Calculated properties

Within r²SCAN+rVV10, aluminium sulphide (Al$_2$S$_3$) [No. 156] is found to have a unit cell volume of 97.61 Å³ and a number of formula units Z of 1.
Within PET-OMat-S (machine-learned potential), Sc$_5$Ga$_3$N$_8$ [No. 35] is found to have a unit cell volume of 350.1 Å³, a number of atoms in the cell of 32 and a volume per atom of 10.94 Å³.
Sr2MoWO8 [I-4] was studied in DFT-PBEsol, where its unit cell volume equals 346.8 Å³ and its number of formula units Z equals 2.
Within DFT-r2SCAN, Ca2MoTeO8 [P2] is found to have a unit cell volume of 154.7 Å³ and a number of atoms in the cell of 12.
CaHSI [No. 186] was studied in r²SCAN+rVV10, where its unit cell volume equals 215.8 Å³ and its number of atoms in the cell equals 8.
Within DFT-r2SCAN, MoO3 [Cc] is found to have a unit cell volume of 219.3 Å³ and a number of formula units Z of 4.
GdPtTl [Pnma] was studied in PBE+U, where its unit cell volume (Z = 4) equals 281.6 Å³ and its volume per atom equals 23.47 Å³.
Within DFT-HSE06, LiAlH4 [I41/a] is found to have a unit cell volume of 211.4 Å³ and a number of formula units Z of 4.